Computed values

| Compound | Space group | Method | Result |
|---|---|---|---|
| KCrSnS4 | Pm, #6 | r²SCAN+rVV10 | unit cell volume (7 atoms) 169.0 Å³ |
| ZnNi2O4 | Fd-3m, #227 | MACE-MPA-0 (machine-learned potential) | unit cell volume 572.7 Å³; number of atoms in the cell 56 |
| Ru2Co2NiAl5 | Amm2 | PBEsol | unit cell volume 243.8 Å³; number of formula units Z 2 |
| ScPtCuGa | F-43m, #216 | LDA | unit cell volume (Z = 4) 234.4 Å³; volume per atom 14.65 Å³ |
| WTaRu6 | P-6m2 | HSE06 | unit cell volume 112.6 Å³; number of formula units Z 1 |
| Sc2Br4ICl | Cm, #8 | rVV10 | unit cell volume (16 atoms) 498.7 Å³ |
| Li2AlO2F | P-3m1, #164 | LAK | unit cell volume (Z = 1) 47.93 Å³ |
| inverse spinel Cd2SnO4 | Imma, #74 | r²SCAN | unit cell volume (28 atoms) 395.8 Å³ |
| LiAgMn2O4 | P2/m, #10 | PBE | unit cell volume (8 atoms) 89.34 Å³; volume per atom 11.17 Å³ |
| Na2PdC2 | P-3m1, #164 | rSCAN | unit cell volume (5 atoms) 89.41 Å³ |
| CaF2 | Fm-3m, #225 | rMS-RPBEl | unit cell volume (12 atoms) 173.7 Å³ |
| Y6TcO12 | R-3, #148 | r²SCAN | unit cell volume (hexagonal axes) 766.1 Å³; number of atoms in the cell 57 |
| Al6Sb4Te3 | Cc | r²SCAN+rVV10 | unit cell volume (Z = 4) 1577 Å³ |
| Ni2In3 | P-3m1 | PBE | unit cell volume 91.32 Å³; number of atoms in the cell 5 |
| NiTi2S2Se2 | Cm, #8 | PBEsol | unit cell volume 230.0 Å³; number of atoms in the cell 14 |
| ZrCo5Si3 | P63/m, #176 | r²SCAN | unit cell volume (Z = 6) 648.5 Å³ |